First-principles data

Task: estimate the r²SCAN+rVV10 result for monoclinic ICl5 (iodine pentachloride) (space group Pm).
Answer: mean interband ε2 from 800 to 2500 nm 5.1

Task: estimate the HSE06 + spin-orbit coupling result for the CdSe1−xTex (x = 0.5625)/CdTe interface on Cd0.9375Mg0.0625Te(001).
Answer: electron barrier from the first layer into the second 0.341 eV, hole barrier from the first layer into the second -0.137 eV, computed first layer's gap 1.06 eV and computed second layer's gap 1.27 eV

Q: What does r²SCAN with HSE06 band edges give for Cl on O's site in NdOCl (space group P4/nmm) (remark: further charges may be stable)?
A: The emission width at 300 K (hole capture at charge 0) is 0.48 eV.

Q: What does r²SCAN with HSE06's shift give for amorphous P11Se58Te24S7 (remark: a learned potential made the glass; this method failed a lab check: Tauc gap, between like materials)?
A: The computed Tauc gap is 1.16 eV.

Q: What does r²SCAN+rVV10 give for rhombohedral GaCu3Te4 (space group R3m)?
A: The states at the Fermi level is 0.53 per eV per atom.

Q: What does MACE-MPA-0 (machine-learned potential) give for triclinic AuGaIn2O6 (space group P-1)?
A: The volume is 12.1 Å³/atom.

Task: estimate the DFT (LDA) result for monoclinic CaPb2B2Se6 (space group C2/m).
Answer: hole mass (harmonic mean over directions) 0.738 m_e

Q: What does r²SCAN+rVV10 give for the ZrSiS–single-layer WSSe (S side down) interface?
A: The unrelaxed work of separation is 0.292 J/m², the spacing is 3.299 Å, the work function of the contact is 4.863 eV and the change of vacuum level on adding the sheet is -0.651 eV.

Task: estimate the SevenNet-0 (machine-learned potential) result for BiSbO3 (space group Pna21) (-3% uniaxial strain along [100]).
Answer: energy relative to the unstrained cell 2.503 meV/atom and uniaxial stress, positive in tension -1.513 GPa

Q: What does r²SCAN+U shifted to the HSE06 gap give for orthorhombic NpSc2FeO8 (space group Cmmm)?
A: The refractive index at 589 nm (along a) is 2.44, the refractive index at 589 nm (along b) is 2.27 and the refractive index at 589 nm (along c) is 2.56.

Q: What does DFT (r2SCAN) give for Ba5GaRh2O11 (space group Pnma)?
A: The mean Bader charge (Ba) is 1.59 e, the mean Bader charge (Ga) is 1.85 e, the mean Bader charge (Rh) is 1.65 e and the mean Bader charge (O) is -1.19 e.

Task: estimate the r²SCAN+U result for monoclinic VMgSi2O6 (space group C2/c).
Answer: vibrational free energy (50 K) 91 meV/atom, vibrational free energy (100 K) 90 meV/atom, vibrational free energy (200 K) 84 meV/atom, vibrational free energy (298 K) 73 meV/atom, vibrational free energy (600 K) 6 meV/atom and vibrational free energy (1000 K) -134 meV/atom

Q: What does r²SCAN shifted to the HSE06 gap give for LaBN2 (space group P-1)?
A: The refractive index at long wavelengths is 2.40, the electronic permittivity is 5.77, the refractive index at 589 nm is 2.51, the birefringence at long wavelengths is 0.148, the birefringence at 589 nm is 0.179 and the Abbe number is 17.

Task: estimate the DFT (r2SCAN) result for triclinic YbPdC2O6 (space group P-1).
Answer: states at Fermi level with spin-orbit coupling 0.93 per eV per atom

Task: estimate the hybrid DFT (HSE06) result for tetragonal SnPbCs (space group P4/nmm).
Answer: computed band gap 0.00 eV

Task: estimate the hybrid DFT (HSE06) result for gallium replacing silicon (GaSi) (site 3 of 5) in trigonal Ge2Si5C5 (space group P3m1) (substituted fraction x = 1/20).
Answer: substitution energy -0.17 eV

Task: estimate the hybrid DFT (HSE06) result for rhombohedral NpIn2CsI6 (space group R3).
Answer: computed band gap 2.67 eV

Q: What does rVV10 give for monoclinic C4H9As7 (space group P2_1/m)?
A: The density of states within about 0.4 eV of the Fermi level is 0.154 states/eV per atom.

Task: estimate the r²SCAN+rVV10 result for La6CuSb2 (space group P-62m).
Answer: bulk modulus 46 GPa

Q: What does r²SCAN with HSE06 band edges give for lanthanum replacing calcium (La_Ca) in monoclinic Ca2V2O7 (calcium pyrovanadate) (space group C2/m) (remark: further charges may be stable)?
A: The emission width at 300 K (hole capture at charge 0) is 0.69 eV.

Q: What does DFT (r2SCAN) give for amorphous SiO2/largely crystalline HfO2 with an oxide layer of Ra (remark: a learned potential made the glass)?
A: The threshold shift is -1.057 V, the added thickness is 3.663 Å and the energy per cation from its crystalline oxide is -1.323 eV.

Q: What does DFT (r2SCAN) give for monoclinic ThCe5S6 (space group C2/m)?
A: The sizes of spin moments (with spin-orbit coupling, Ce) is 0.97 μB.

Q: What does DFT (r2SCAN) give for tetragonal FeBi2O6 (space group P4_2/mnm)?
A: The formation energy is -1.13 eV/atom.

Task: estimate the vdW-DF-cx result for hexagonal CaBaNH (space group P6_3mc).
Answer: hole mass (harmonic mean over directions) 1.807 m_e

Task: estimate the SevenNet-0 (machine-learned potential) result for cubic PbMn3 (space group Pm-3m) (remark: not the ground state).
Answer: volume 16.7 Å³/atom

Task: estimate the r²SCAN+U+rVV10 result for monoclinic K2Mo2O5(C2O4)2·2H2O (space group P2_1/c).
Answer: bulk over shear modulus 1.82, longitudinal sound speed 4.03 km/s, transverse sound speed 2.27 km/s, mean sound speed 2.52 km/s, Debye temperature 324 K and minimum lattice thermal conductivity 0.89 W/(m K)

Task: estimate the DFT (r2SCAN) result for monoclinic SrRuO3 (SRO) (space group Cm).
Answer: distance to the next valence band of its spin 0.25 eV

Q: What does DFT (r2SCAN) give for La3PdZn (space group C2/m)?
A: The quadrupole coupling size (Zn) is 3.50 MHz and the highest NQR line (Zn) is 0.952 MHz.

Q: What does DFT (r2SCAN) give for tetragonal ZnBaPF (space group P4/nmm) (at a temperature of 300 K)?
A: The cubic forces at classical thermal displacements percent of harmonic is 22, the four phonon percent of heat carrying phonons scattering is 7 and the tunnelling percent of conductivity is 3.

Task: estimate the r²SCAN+rVV10 result for Fm-3m Cs2TeBr6(111) on P41212 TeO2(110).
Answer: work of separation 0.247 J/m², shortest distance across 2.83 Å and interface dipole 0.332 eV

Task: estimate the DFT (r2SCAN) result for orthorhombic La4As2O3S6 (110) (space group Iba2) (terminated by S over As and S).
Answer: empty surface states below conduction bottom 0.50 eV and tensile surface stress averaged over directions 0.3 N/m

Task: estimate the DFT (r2SCAN) result for monoclinic UCsO3Cl (space group P2_1/m).
Answer: field gradient Vzz (Cs) -6.51 ×10²¹ V/m², field gradient's asymmetry (Cs) 0.18, quadrupole coupling size (Cs) 0.540 MHz, highest NQR line (Cs) 0.115 MHz, field gradient Vzz (U) 59.8 ×10²¹ V/m² and field gradient's asymmetry (U) 0.90